Computed values

Task: estimate the BEEF-vdW result for Ni₃PtAl₈ (Pm-3m, No. 221) (remark: doubtful).
Answer: highest phonon frequency at q = 0 for the cell used in the calculation 349.4 cm-1

Task: estimate the HSE06 result for the (110) surface of LaYRuCu (F-43m, No. 216) (12.2 Å film).
Answer: calculated band-gap energy 0.00 eV

Q: What does r2SCAN give for Sb-121 Mossbauer data on Fe₂SnSb₂ (C2/c, No. 15)?
A: The Sb IS vs. InSb is -0.41 mm/s, the e²qQ for Sb is -9.96 mm/s, the Sb-site V_zz is 22.7 ×10²¹ V/m² and the (V_xx − V_yy)/V_zz at the Sb site is 0.22.

Q: What does r2SCAN give for Ti₃AgN (Cmcm, No. 63)?
A: The average QTAIM atomic volume of Ti is 11.5 Å3, the average QTAIM atomic volume of Ag is 24.9 Å3 and the average QTAIM atomic volume of N is 11.8 Å3.